r²SCAN predicts that Ca2Cu2Ga3 in C2/m has a reflectance at 450 nm of 54 %, a reflectance at 550 nm of 62 %, a reflectance at 633 nm of 61 % and a reflectance at 650 nm of 61 %.
r²SCAN predicts that Zr4Co7Ge6 in No. 229 has a reflectance at 450 nm of 50 %, a reflectance at 550 nm of 53 %, a reflectance at 633 nm of 54 % and a reflectance at 650 nm of 54 %.
r²SCAN predicts that Ca5Rh2Sn in No. 140 has a reflectance at 450 nm of 50 %, a reflectance at 550 nm of 51 %, a reflectance at 633 nm of 50 % and a reflectance at 650 nm of 51 %.
r²SCAN gives SmNiGa4 in No. 63 a reflectance at 450 nm of 59 %, a reflectance at 550 nm of 58 %, a reflectance at 633 nm of 61 % and a reflectance at 650 nm of 61 %.
r²SCAN predicts that La2RhIr in No. 38 has a reflectance at 450 nm of 57 %, a reflectance at 550 nm of 60 %, a reflectance at 633 nm of 59 % and a reflectance at 650 nm of 59 %.
r²SCAN predicts that BaYB12 in No. 123 has a reflectance at 450 nm of 28 %, a reflectance at 550 nm of 22 %, a reflectance at 633 nm of 14 % and a reflectance at 650 nm of 13 %.
r²SCAN predicts that PdCu3Au7 in No. 156 has a reflectance at 450 nm of 54 %, a reflectance at 550 nm of 59 %, a reflectance at 633 nm of 64 % and a reflectance at 650 nm of 66 %.
r²SCAN predicts that Ti2NbRh3 in No. 123 has a reflectance at 450 nm of 51 %, a reflectance at 550 nm of 53 %, a reflectance at 633 nm of 57 % and a reflectance at 650 nm of 57 %.
r²SCAN gives Ti3WN4 in No. 221 a reflectance at 450 nm of 65 %, a reflectance at 550 nm of 83 %, a reflectance at 633 nm of 90 % and a reflectance at 650 nm of 90 %.
r²SCAN predicts that Fe5Pt4Au in P4/mmm has a reflectance at 450 nm of 56 %, a reflectance at 550 nm of 59 %, a reflectance at 633 nm of 57 % and a reflectance at 650 nm of 57 %.
r²SCAN predicts that Ti2IrPd5 in No. 55 has a reflectance at 450 nm of 63 %, a reflectance at 550 nm of 65 %, a reflectance at 633 nm of 65 % and a reflectance at 650 nm of 65 %.
r²SCAN predicts that CaAg2SnSe4 in Imma has a reflectance at 450 nm of 30 %, a reflectance at 550 nm of 34 %, a reflectance at 633 nm of 31 % and a reflectance at 650 nm of 30 %.
r²SCAN predicts that YScCuZn in No. 216 has a reflectance at 450 nm of 29 %, a reflectance at 550 nm of 43 %, a reflectance at 633 nm of 51 % and a reflectance at 650 nm of 52 %.
r²SCAN predicts that ZrZnSb2 in No. 38 has a reflectance at 450 nm of 48 %, a reflectance at 550 nm of 54 %, a reflectance at 633 nm of 51 % and a reflectance at 650 nm of 50 %.
r²SCAN predicts that Ni4PdN in C2/c has a reflectance at 450 nm of 54 %, a reflectance at 550 nm of 57 %, a reflectance at 633 nm of 60 % and a reflectance at 650 nm of 60 %.
r²SCAN gives Pd2Pt8Cu in No. 12 a reflectance at 450 nm of 70 %, a reflectance at 550 nm of 74 %, a reflectance at 633 nm of 76 % and a reflectance at 650 nm of 77 %.